Calculated properties

With TPSS, we obtain for galena (PbS) (No. 225) a volume of the conventional unit cell of 213.5 Å³ and a number of atoms in the cell of 8.

Calculations on FeWN<sub>2</sub> (No. 186) with r²SCAN yield a unit-cell volume of 83.76 Å³ and a number of formula units Z of 2.

Calculations on Cu2ZrTe3 (C2/m) with r2SCAN+rVV10 yield a unit cell volume (Z = 4) of 595.9 Å³.

Calculations on Cs<sub>2</sub>CaCl<sub>3</sub>F (No. 71) with r2SCAN+rVV10 yield a cell volume of 427.6 Å³ and a number of atoms in the cell of 14.